Crystal, Symmetry, System, Functional, Remark, Result
P41212 SiO2(100) on Pmc21 ScAlN2(110) [wurtzite (10-10)], -, -, r2SCAN+rVV10 with HSE06 band edges, -, VBO (SiO2 − ScAlN2) -2.31 eV; CBO (SiO2 − ScAlN2) 1.03 eV
CaP, P-6m2, -, r²SCAN, -, n (E ⊥ c) 2.438; n (E ∥ c) 3.270
Fddd TiSi2(111) on P4/nmm SnO(001), -, -, r2SCAN+rVV10, this method failed a lab check: work of separation, W_sep 0.50 J/m^2
Ba3Y4O9, R32, n-type carriers, r2SCAN + SOC, -, Seebeck coefficient at 900 K and a carrier concentration of 1e+18 cm⁻³ -748 uV/K; Seebeck coefficient at 900 K and a carrier concentration of 1e+19 cm⁻³ -550 uV/K; Seebeck coefficient at 900 K and a carrier concentration of 1e+20 cm⁻³ -353 uV/K; Seebeck coefficient at 900 K and a carrier concentration of 1e+21 cm⁻³ -158 uV/K
Rb2CuAuC4, Pmmm, at a pressure of 1 GPa, PBEsol, -, calculated electronic band gap 1.51 eV
Ra3Y2MoO9, P-3m1, -, r²SCAN, -, E_above_hull 0.0 meV atom⁻¹; cohesive energy 6.05 eV atom⁻¹; crystallographic density D_x 7.60 g/cm³; E_form (SOC) -3.131 eV atom⁻¹
CuGeAsS (112), I2_12_12_1, -, r²SCAN, may be polar, specific surface energy 0.54 J/m^2
C6H12Li2O12S2, P-1, -, r2SCAN+rVV10, -, calculated electronic band gap 3.47 eV
"crystalline tungsten electrode on zirconia, with 7 interfacial O atoms per nm²", -, -, r²SCAN, a learned potential made the glass; this method failed its lab check, "effective gate work function φ_m,eff 3.861 eV"
CsPO2N2H4, P4_32_12, -, r²SCAN, -, main Raman peak position 3357 1/cm; percentage of the total Raman spectral area in the strongest line 31; Raman efficiency of the strongest peak 100 ×10⁻⁹ per cm per sr; combined scattering efficiency of all Raman-active modes 330 ×10⁻⁹ per cm per sr; orientationally averaged clamped-ion permittivity 2.57
RbBiCo2Cl8, R-3, -, r2SCAN+U+rVV10, -, m_n* parallel to the (001) plane 9.0 mₑ
Sc8S5O7, C2, -, r²SCAN, -, conduction-band effective mass 0.97 mₑ